DFT results

* zirconium(I) bromide (R-3m, rhombohedral), electrons: HSE06 + SOC thermoelectric power (TEP) at 900 K with doping of 1e+18 per cubic centimetre -1 uV/K, thermoelectric power (TEP) at 900 K with doping of 1e+19 per cubic centimetre -5 uV/K, thermoelectric power (TEP) at 900 K with doping of 1e+20 per cubic centimetre -43 uV/K, thermoelectric power (TEP) at 900 K with doping of 1e+21 per cubic centimetre -182 uV/K
* WSrON2 (P1, triclinic), holes: r2SCAN + SOC (remark: The undoped crystal's own electrons and holes change the coefficient by 10 μV/K or more up to 10¹⁹ per cm³ at 900 K, and the second set's often at heavier doping and lower temperature too. Those values hang on the gap, and on giving electrons and holes the same relaxation time. r2SCAN usually makes a gap too narrow. HSE06 gives these bands a gap of 1.41 eV) thermoelectric power (TEP) at 900 K with doping of 1e+18 per cubic centimetre 53 uV/K, thermoelectric power (TEP) at 900 K with doping of 1e+19 per cubic centimetre 477 uV/K, thermoelectric power (TEP) at 900 K with doping of 1e+20 per cubic centimetre 323 uV/K, thermoelectric power (TEP) at 900 K with doping of 1e+21 per cubic centimetre 134 uV/K
* orthorhombic calcium bismuth tantalate, holes: r2SCAN + SOC (remark: The holes are so heavy that they may hop rather than move in bands, which the calculation assumes) thermoelectric power (TEP) at 900 K with doping of 1e+18 per cubic centimetre 840 uV/K, thermoelectric power (TEP) at 900 K with doping of 1e+19 per cubic centimetre 642 uV/K, thermoelectric power (TEP) at 900 K with doping of 1e+20 per cubic centimetre 443 uV/K, thermoelectric power (TEP) at 900 K with doping of 1e+21 per cubic centimetre 244 uV/K
* AgZnGaSe3 (Cm), electrons: HSE06 + SOC thermoelectric power (TEP) at 900 K with doping of 1e+18 per cubic centimetre -380 uV/K, thermoelectric power (TEP) at 900 K with doping of 1e+19 per cubic centimetre -195 uV/K, thermoelectric power (TEP) at 900 K with doping of 1e+20 per cubic centimetre -74 uV/K
* AlGaZnO4 (Imma, orthorhombic), holes: HSE06 + SOC thermoelectric power (TEP) at 900 K with doping of 1e+18 per cubic centimetre 900 uV/K, thermoelectric power (TEP) at 900 K with doping of 1e+19 per cubic centimetre 702 uV/K, thermoelectric power (TEP) at 900 K with doping of 1e+20 per cubic centimetre 504 uV/K, thermoelectric power (TEP) at 900 K with doping of 1e+21 per cubic centimetre 307 uV/K
* lead(II) zirconate (Cm, monoclinic), holes: r2SCAN + SOC thermoelectric power (TEP) at 900 K with doping of 1e+18 per cubic centimetre 718 uV/K, thermoelectric power (TEP) at 900 K with doping of 1e+19 per cubic centimetre 520 uV/K, thermoelectric power (TEP) at 900 K with doping of 1e+20 per cubic centimetre 327 uV/K, thermoelectric power (TEP) at 900 K with doping of 1e+21 per cubic centimetre 157 uV/K
* AgBa2Si3 (Fddd, orthorhombic), holes: r2SCAN + SOC (remark: The undoped crystal's own electrons and holes change the coefficient by 10 μV/K or more up to 10¹⁹ per cm³ at 300 K, up to 10²⁰ at 600 K and up to 10²¹ at 900 K, and the second set's often at heavier doping and lower temperature too. Those values, of which some even have their sign reversed, hang on the gap, and on giving electrons and holes the same relaxation time. r2SCAN usually makes a gap too narrow) thermoelectric power (TEP) at 900 K with doping of 1e+18 per cubic centimetre -70 uV/K, thermoelectric power (TEP) at 900 K with doping of 1e+19 per cubic centimetre -66 uV/K, thermoelectric power (TEP) at 900 K with doping of 1e+20 per cubic centimetre -29 uV/K, thermoelectric power (TEP) at 900 K with doping of 1e+21 per cubic centimetre 93 uV/K
* Sc4Te5S (C2/m, monoclinic), electrons: r2SCAN + SOC (remark: The undoped crystal's own electrons and holes change the coefficient by 10 μV/K or more up to 10²⁰ per cm³ at 300 K, up to 10²¹ at 600 K and up to 10²¹ at 900 K, and the second set's often at heavier doping and lower temperature too. Those values, of which some even have their sign reversed, hang on the overlap, and on giving electrons and holes the same relaxation time. r2SCAN can close a real gap) thermoelectric power (TEP) at 900 K with doping of 1e+21 per cubic centimetre -39 uV/K
* CoHfAs (Pnma, orthorhombic), electrons: HSE06 + SOC thermoelectric power (TEP) at 900 K with doping of 1e+18 per cubic centimetre -49 uV/K, thermoelectric power (TEP) at 900 K with doping of 1e+19 per cubic centimetre -50 uV/K, thermoelectric power (TEP) at 900 K with doping of 1e+20 per cubic centimetre -57 uV/K, thermoelectric power (TEP) at 900 K with doping of 1e+21 per cubic centimetre -64 uV/K
* Bi4AgF13 (I-4, tetragonal), electrons: r2SCAN + SOC (remark: The electrons are so heavy that they may hop rather than move in bands, which the calculation assumes) thermoelectric power (TEP) at 900 K with doping of 1e+18 per cubic centimetre -815 uV/K, thermoelectric power (TEP) at 900 K with doping of 1e+19 per cubic centimetre -617 uV/K, thermoelectric power (TEP) at 900 K with doping of 1e+20 per cubic centimetre -418 uV/K, thermoelectric power (TEP) at 900 K with doping of 1e+21 per cubic centimetre -217 uV/K
* Ge4Te3Se (R3m, rhombohedral), holes: HSE06 + SOC thermoelectric power (TEP) at 900 K with doping of 1e+18 per cubic centimetre 154 uV/K, thermoelectric power (TEP) at 900 K with doping of 1e+19 per cubic centimetre 306 uV/K, thermoelectric power (TEP) at 900 K with doping of 1e+20 per cubic centimetre 254 uV/K, thermoelectric power (TEP) at 900 K with doping of 1e+21 per cubic centimetre 87 uV/K
* La3WO6(BO3) (P63), holes: HSE06 + SOC (remark: The holes are so heavy that they may hop rather than move in bands, which the calculation assumes) thermoelectric power (TEP) at 900 K with doping of 1e+18 per cubic centimetre 856 uV/K, thermoelectric power (TEP) at 900 K with doping of 1e+19 per cubic centimetre 658 uV/K, thermoelectric power (TEP) at 900 K with doping of 1e+20 per cubic centimetre 459 uV/K, thermoelectric power (TEP) at 900 K with doping of 1e+21 per cubic centimetre 258 uV/K